K2PbCl8 in C2/m / r2SCAN+rVV10 / Vzz(K): 0.94 ×10²¹ V/m² / η of the EFG at K: 0.73 / size of the K NMR quadrupolar coupling CQ: 1.37 MHz / frequency of the uppermost K NQR line: 0.743 MHz / Vzz(Pb): 3.46 ×10²¹ V/m² / η of the EFG at Pb: 0.95
V4Ru5In in P4/mmm / DFT (r2SCAN) / Vzz(In): -6.71 ×10²¹ V/m² / η of the EFG at In: 0.00 / size of the In NMR quadrupolar coupling CQ: 125 MHz / frequency of the uppermost In NQR line: 20.9 MHz
C16H11ClOSe in P-1 / r2SCAN+rVV10 / Vzz(O): 19.5 ×10²¹ V/m² / η of the EFG at O: 0.11 / size of the O NMR quadrupolar coupling CQ: 12.1 MHz / frequency of the uppermost O NQR line: 3.61 MHz / Vzz(Se): -33.2 ×10²¹ V/m² / η of the EFG at Se: 0.26
MgZn11Ga in C2/m / DFT (r2SCAN) / Vzz(Mg): 0.30 ×10²¹ V/m² / η of the EFG at Mg: 0.35 / size of the Mg NMR quadrupolar coupling CQ: 1.45 MHz / frequency of the uppermost Mg NQR line: 0.424 MHz / Vzz(Ga): 1.52 ×10²¹ V/m² / η of the EFG at Ga: 0.58